crystalline chromium–amorphous zirconia interface, with 4.5 O/nm² at the interface
functional: r²SCAN
remark: a learned potential made the glass
work function of the separated electrode: 5.183 eV
unrelaxed work of separation: 2.992 J/m²

VAu5 (space group P2/m), biaxially strained by +0.75% in the (001) plane
functional: vdW-DF2
density of states within about 0.4 eV of the Fermi energy: 0.658 states/eV per atom
largest local magnetic moment (spin contribution): 2.317 μB

Sr4O(SeO3)Se2 (space group Pm)
functional: r²SCAN
K/μ: 2.32
longitudinal wave velocity: 4.25 km s⁻¹
shear wave velocity: 2.22 km s⁻¹
mean sound velocity vm: 2.49 km s⁻¹
Debye temperature TD: 264 K
minimum lattice thermal conductivity: 0.61 W/m-K

EuTl2 (space group P6_3/mmc), Mössbauer signal from 151Eu nuclei
functional: r²SCAN
Eu isomer shift δ (vs. EuF3): -11.3 mm/s
signed quadrupole coupling constant (QCC) of Eu: -0.18 mm/s

interfacial antimony impurity on silicon lattice sites, TiSi(001) on Si(111), 1.95×10¹⁴ cm⁻²
functional: r²SCAN
remark: the contact is strongly strained; an idealized interface; this method failed its lab check
energy at the Si site in the second atomic layer of TiSi relative to the main interface site: 0.60 eV
E_rel (Si site, TiSi interior, main interface site = 0): 1.05 eV

cubic double perovskite BYNO, conduction electrons
functional: r2SCAN with spin–orbit coupling
absolute Seebeck coefficient S(T = 300 K) at doping level N = 1e+18 cm⁻³: -674 uV/K
absolute Seebeck coefficient S(T = 300 K) at doping level N = 1e+19 cm⁻³: -476 uV/K
absolute Seebeck coefficient S(T = 300 K) at doping level N = 1e+20 cm⁻³: -280 uV/K
absolute Seebeck coefficient S(T = 300 K) at doping level N = 1e+21 cm⁻³: -93 uV/K

Mg3CdO4 (space group Pmmm)
functional: r²SCAN
enthalpy of formation: -2.50 eV per atom

ZrTaAlC (space group P6_3mc)
functional: r²SCAN
Fermi-level DOS including spin-orbit effects: 0.32 per eV per atom
spin-orbit-corrected cohesive energy E_coh: 6.76 eV per atom

La4PAsSb2 (space group P2/m), -0.5% uniaxial strain along [001]
functional: PBEsol
mean atomic volume: 30.4 Å³ per atom

Ba3Cr2TaO9 (space group Ama2)
functional: HSE06
theoretical minimum direct energy gap: 1.25 eV
theoretical fundamental gap including spin–orbit effects: 1.01 eV

C2H7NO3S (space group P2_1/c)
functional: r2SCAN+rVV10
band gap pressure coefficient: 209 meV/GPa
theoretical derivative of the band gap with respect to ln V: -4.25 eV
theoretical logarithmic volume derivative of the minimum direct bandgap: -4.45 eV
bulk modulus B: 20.4 GPa

Cd2TcBr8 (space group C2/m)
functional: r2SCAN+rVV10
mean atomic volume: 29.7 Å³ per atom

Sc2TaAg (space group P4/mmm)
functional: r²SCAN
theoretical fundamental gap including spin–orbit effects: 0.00 eV

SrCuF5 (space group C2/c)
functional: r2SCAN shifted to the HSE06 gap
threshold energy for direct absorption of 1 per micrometer: 3.54 eV
theoretical absorption onset energy minus bandgap: 0.06 eV
threshold energy for direct absorption of 10 per micrometer: 3.55 eV
linear absorption coefficient (direct transitions, 589 nm): 0.00 per μm
η_max of an ideal 0.5 μm thick solar cell (direct transitions only): 1.0 %

WSi2O6 (space group C2/c)
functional: r2SCAN+U
ρ: 5.02 g/cc

Co4ZnGa11 (space group P2/m)
functional: r²SCAN
net magnetic moment μ: 0.00 μB per atom

NiY2GeO6 (space group R-3)
functional: r2SCAN+rVV10
largest local magnetic moment (spin contribution): 1.669 μB

perovskite lanthanum rhodate, (001) slab, terminated by 2 O over O, from the bulk band edges
functional: HSE06
CBM depth below vacuum: 3.19 eV

LuNi2Si2 (space group I4/mmm)
functional: r²SCAN
single-crystal elastic constant C11: 249 GPa
single-crystal elastic constant C12: 76.4 GPa
single-crystal elastic constant C13: 118 GPa
single-crystal elastic constant C33: 255 GPa
single-crystal elastic constant C44: 89.6 GPa
single-crystal elastic constant C66: 57.2 GPa

melt-quenched amorphous Ta-Ti-Te-O (cation ratio Ta:Ti:Te = 59:23:18)
functional: r2SCAN+rVV10
remark: a learned potential made the glass
mass density: 6.470 g/cc
elastic modulus: 84.101 GPa
cation coordination number (mean): 5.317
average bond distance: 1.949 Å
formation energy per atom: -2.766 eV per atom

W4MoCr (space group P4/mmm)
functional: r²SCAN
real part of the dielectric constant at a wavelength of 633 nm: 3.4
ε″(633 nm): 27

CsCaI2Cl (space group P4/mmm)
functional: r2SCAN shifted to the HSE06 gap with spin–orbit coupling
refractive index extrapolated to infinite wavelength: 1.79
clamped-ion dielectric permittivity ε(∞): 3.20
refractive index n (λ = 589 nm): 1.83
long-wavelength birefringence: 0.047
Δn at 589 nm: 0.055
Abbe number: 29

LaFI2, two-dimensional structure, parallel bilayer, I-on-I stacking
functional: rev-vdW-DF2
E_vac − E_VBM: 6.57 eV

TiGeTe4 (space group Cmc2_1)
functional: r2SCAN+D3(BJ)
enthalpy of formation: -0.43 eV per atom